[r2SCAN] orthorhombic MoNaKO4 (space group Fdd2): energy gain on self-trapping of an excess electron = 0.99 eV, separation between the self-trapped electron level and the bottom of the conduction band = 2.23 eV, Mo-centered electron polaron level depth = 2.23 eV
[PET-OMat-S (machine-learned potential)] B2 MgAu (space group Pm-3m), -0.8% uniaxial strain along [001]: energy relative to the unstrained structure = 0.183 meV/atom, uniaxial stress (+ tensile, − compressive) = -0.412 GPa
[r2SCAN] CeRe2B6 (space group Immm): net magnetization = 0.0 μB per atom
[PBE] orthorhombic ordered Sn0.5Ge0.5O2 (space group Pmn2_1), +2% (010) biaxial strain, out-of-plane dimension fixed (remark: doubtful): energy relative to the unstrained structure = 11.52 meV/atom